Simulation summary

Compound	Space group	Method	Lattice thermal conductivity along a at 300 K by the Boltzmann equation in r2SCAN [W/(m K)]	Lattice thermal conductivity along b at 300 K by the Boltzmann equation in r2SCAN [W/(m K)]	Lattice thermal conductivity along c at 300 K by the Boltzmann equation in r2SCAN [W/(m K)]	Free path beyond which half of the heat is carried at 300 K by the Boltzmann equation in r2SCAN [nm]	Mean lattice thermal conductivity with one isotope of each element at 300 K by the Boltzmann equation in r2SCAN [W/(m K)]	Share of the heat-carrying phonons' scattering that is by four-phonon collisions at 300 K by the Boltzmann equation in r2SCAN [%]
Ca$_2$Si$_5$N$_8$	Cc, no. 9	r²SCAN	7.00	4.45	7.51	69.1	6.30	8.2
SrTiGeO5	P21/c	r²SCAN	4.45	3.73	3.27	15.8	4.00	6.9